formula, symmetry, system, functional, result
RhV4S8, P-1, -, r2SCAN meta-GGA, largest spin moment within a sphere 1.41 μB
double perovskite strontium aluminum niobate, -, electron carriers, HSE06+SOC, Seebeck coefficient at 300 K (doping 1e+18 per cm³) -609 μV/K; Seebeck coefficient at 300 K (doping 1e+19 per cm³) -413 μV/K; Seebeck coefficient at 300 K (doping 1e+20 per cm³) -227 μV/K; Seebeck coefficient at 300 K (doping 1e+21 per cm³) -96 μV/K